{"compound": "tetragonal Fe8Ni4P5", "space_group": "I4/m, no. 87", "method": "PBE", "unit cell volume [Å³]": 373.7, "number of formula units Z": 2}
{"compound": "orthorhombic PdSc7Hf16N16", "space_group": "Fmmm, no. 69", "method": "PBEsol", "unit cell volume [Å³]": 2194, "number of atoms in the cell": 160}
{"compound": "AgSbTi2O6", "space_group": "R3", "method": "PBE", "unit cell volume (hexagonal axes, 30 atoms) [Å³]": 410.8}
{"compound": "tetragonal Rb2NbBr6", "space_group": "I4/mmm, no. 139", "method": "r²SCAN+rVV10", "unit cell volume (Z = 2) [Å³]": 579.1}
{"compound": "tetragonal Ca2TaSnO6", "space_group": "P4/mmm, no. 123", "method": "PET-OMAD-S (machine-learned potential)", "unit cell volume [Å³]": 129.3, "number of formula units Z": 1}
{"compound": "LiPt2Ge", "space_group": "I4/mcm", "method": "r²SCAN", "unit cell volume [Å³]": 479.4, "number of atoms in the cell": 32, "volume per atom [Å³]": 14.98}
{"compound": "rhombohedral Cr2(SO4)3", "space_group": "R-3, no. 148", "method": "AM05", "unit cell volume (hexagonal axes, Z = 6) [Å³]": 1281}
{"compound": "rhombohedral CaSnN2", "space_group": "R-3m, no. 166", "method": "r²SCAN", "unit cell volume (hexagonal axes, 12 atoms) [Å³]": 157.2}
{"compound": "cubic Nb12BiSb3", "space_group": "Fm-3, no. 202", "method": "r²SCAN", "unit cell volume (64 atoms) [Å³]": 1189}
{"compound": "trigonal NbSi3C2Ge2", "space_group": "P3m1, no. 156", "method": "rev-vdW-DF2", "unit cell volume (Z = 2) [Å³]": 233.6}
{"compound": "cubic antiperovskite Ni3ZnN", "method": "MACE-MPA-0 (machine-learned potential)", "unit cell volume (Z = 1) [Å³]": 53.47, "volume per atom [Å³]": 10.69}
{"compound": "orthorhombic AlSi3O2N4H", "space_group": "Amm2, no. 38", "method": "r²SCAN", "unit cell volume (Z = 2) [Å³]": 218.5}
{"compound": "A15 Mo3Ge", "space_group": "Pm-3n", "method": "HSE06", "unit cell volume (8 atoms) [Å³]": 118.3}
{"compound": "tetragonal BiSeO", "space_group": "I4/mmm, no. 139", "method": "r²SCAN", "unit cell volume (Z = 4) [Å³]": 247.9}
{"compound": "orthorhombic TiW6", "space_group": "Fmmm, no. 69", "method": "PET-OMAD-S (machine-learned potential)", "unit cell volume [Å³]": 439.5, "number of formula units Z": 4}
{"compound": "cubic Lu2O3", "method": "SCAN", "unit cell volume [Å³]": 1107, "number of formula units Z": 16, "volume per atom [Å³]": 13.84}
{"compound": "rhombohedral Na2Ta4O11", "space_group": "R-3c, no. 167", "method": "PBE", "unit cell volume (hexagonal axes) [Å³]": 1258, "number of formula units Z": 6}
{"compound": "monoclinic LaScPd10Ge4", "space_group": "C2/m, no. 12", "method": "PBEsol", "unit cell volume [Å³]": 533.9, "number of formula units Z": 2, "volume per atom [Å³]": 16.68}
{"compound": "rhombohedral In2S3", "space_group": "R-3c, no. 167", "method": "r²SCAN", "unit cell volume (hexagonal axes) [Å³]": 669.1, "number of formula units Z": 6}
{"compound": "monoclinic CuV2Se6", "space_group": "C2/m, no. 12", "method": "rev-vdW-DF2", "unit cell volume [Å³]": 360.9, "number of atoms in the cell": 18, "volume per atom [Å³]": 20.05}
{"compound": "YAuSn", "space_group": "P63mc", "method": "r²SCAN", "unit cell volume (6 atoms) [Å³]": 141.3}
{"compound": "monoclinic TaPt8Al2", "space_group": "C2/m, no. 12", "method": "r²SCAN", "unit cell volume (22 atoms) [Å³]": 333.1}
{"compound": "V5W2Cr", "space_group": "I4/mmm", "method": "r²SCAN", "unit cell volume [Å³]": 219.2, "number of formula units Z": 2}
{"compound": "orthorhombic SnSrRu2O6", "space_group": "Imm2, no. 44", "method": "PBEsol", "unit cell volume [Å³]": 236.7, "number of formula units Z": 2}